DFT-PBEsol run on GdNiAl (space group No. 189) finished: unit cell volume = 160.2 Å³, number of atoms in the cell = 9, volume per atom = 17.80 Å³
SCAN run on RbAgS (space group No. 194) finished: unit cell volume (6 atoms) = 160.6 Å³
DFT (LDA) run on Li₂MgSnTe₄ (space group No. 82) finished: unit cell volume (Z = 2) = 502.3 Å³, volume per atom = 31.40 Å³
HISS run on CN (space group No. 58) finished: unit cell volume = 47.74 Å³, number of atoms in the cell = 8
DFT-PBEsol run on Cd₃ZnTe₄ (space group No. 25) finished: unit cell volume = 259.9 Å³, number of formula units Z = 1
r2SCAN+rVV10 run on SrIn₂Se₂S₂ (space group No. 22) finished: unit cell volume (Z = 4) = 765.5 Å³
r2SCAN+rVV10 run on Bi₄I (space group No. 12) finished: unit cell volume (40 atoms) = 1490 Å³
GAM run on Nb10CuRh (space group C2/m) finished: unit cell volume (Z = 2) = 418.9 Å³
r2SCAN+rVV10 run on Ba₃In₂O₅Cl₂ (space group No. 199) finished: unit cell volume (Z = 4) = 1100 Å³, volume per atom = 22.91 Å³
hybrid DFT (HSE06) run on InGaTe (space group No. 156) finished: unit cell volume = 84.18 Å³, number of formula units Z = 1
hybrid DFT (HSE06) run on ScAuGa (space group No. 189) finished: unit cell volume = 164.4 Å³, number of atoms in the cell = 9, volume per atom = 18.26 Å³
MACE-MPA-0 (machine-learned potential) run on Ti₂CoPtSi₂ (space group No. 11) finished: unit cell volume = 169.3 Å³, number of formula units Z = 2
r2SCAN+D3(BJ) run on HfP2O6F2 (space group P-3m1) finished: unit cell volume = 145.6 Å³, number of formula units Z = 1, volume per atom = 13.24 Å³
DFT (r2SCAN) run on MgNi₆In₅ (space group No. 12) finished: unit cell volume (24 atoms) = 357.2 Å³
DFT-PBE run on ZnMgO2 (space group P4/nmm) (remark: doubtful) finished: unit cell volume = 117.9 Å³, number of atoms in the cell = 8
MACE-MPA-0 (machine-learned potential) run on W₂IrCu (space group No. 69) finished: unit cell volume (16 atoms) = 232.9 Å³, volume per atom = 14.56 Å³
DFT-PBEsol run on In2AsPS6 (space group Pmmn) finished: unit cell volume = 463.8 Å³, number of formula units Z = 2, volume per atom = 23.19 Å³
DFT-PBEsol run on TiZn₂ (space group No. 227) finished: unit cell volume (24 atoms) = 346.7 Å³, volume per atom = 14.44 Å³
DFT (r2SCAN) run on UCu₂As₂ (space group No. 164) finished: unit cell volume = 93.80 Å³, number of formula units Z = 1
DFT-PBE run on Ba4HfZrPb2O12 (space group P4/mmm) finished: unit cell volume = 312.2 Å³, number of formula units Z = 1, volume per atom = 15.61 Å³
DFT (r2SCAN) run on Al₄Si₂SeS (space group No. 39) finished: unit cell volume = 721.3 Å³, number of formula units Z = 4
HSEsol run on K₃Au₃Sb₂ (space group No. 166) finished: unit cell volume (hexagonal axes) = 716.2 Å³, number of formula units Z = 3
PBE+D4 run on Al₂In₂BiAs₂Sb (space group No. 25) finished: unit cell volume = 235.3 Å³, number of formula units Z = 1
DFT-PBEsol run on Al₃PAsSb (space group No. 20) finished: unit cell volume (Z = 4) = 574.2 Å³, volume per atom = 23.93 Å³
r2SCAN+rVV10 run on LaCo₂As₃ (space group No. 4) finished: unit cell volume = 1339 Å³, number of formula units Z = 12, volume per atom = 18.60 Å³
r2SCAN+rVV10 run on TlAgS2 (space group I-42d) finished: unit cell volume (16 atoms) = 404.5 Å³
DFT (r2SCAN) run on LaYFe₂Si₂ (space group No. 99) finished: unit cell volume = 117.2 Å³, number of atoms in the cell = 6
DFT-PBEsol run on Ge₃SnC₄ (space group No. 6) finished: unit cell volume = 112.3 Å³, number of formula units Z = 1
r2SCAN+D3(BJ) run on TaNbS₄ (space group No. 10) finished: unit cell volume = 118.8 Å³, number of formula units Z = 1
RPBE run on NaCl-type SnSe finished: unit cell volume = 230.6 Å³, number of atoms in the cell = 8
SevenNet-l3i5 (machine-learned potential) run on Sc₈C₂N₂Se₃S (space group No. 12) finished: unit cell volume = 505.2 Å³, number of formula units Z = 2
SCAN+rVV10 run on In2Ga2AlP5 (space group I-4m2) finished: unit cell volume = 442.5 Å³, number of atoms in the cell = 20, volume per atom = 22.13 Å³